r²SCAN gives YScP2 in P4/mmm, #123 a real relative permittivity (n² − k²) at 633 nm of 8.2 and an imaginary part of the dielectric constant at a wavelength of 633 nm of 12. r2SCAN + spin-orbit coupling gives Fe5Ga in C2/m, #12 a spin contribution to the magnetization of 2.05 T. r2SCAN+rVV10 predicts that P4/mcc NbTe4(100) on F-43m GaN(110) has a shortest nearest-neighbour distance across the interface of 2.14 angstrom and an interface dipole barrier of -0.425 eV. r2SCAN0 predicts that Tl2MnCl5Br in I4mm, #107 has a volume per atom of 26.8 Å³ per atom. r²SCAN gives Pa3Te in Pm-3m, #221 a volume per atom of 23.9 Å³ per atom. HSEsol predicts that AuGaTe2 in I4/mcm has a calculated band-gap energy of 0.00 eV. r²SCAN gives BaAu6In4 in P-6, #174 an avg. Bader charge (Ba) of 1.35 e, an avg. Bader charge (Au) of -0.65 e and an avg. Bader charge (In) of 0.64 e. r2SCAN+rVV10 gives C13H13NO3S in P21, #4 a calculated minimum direct band gap of 3.80 eV.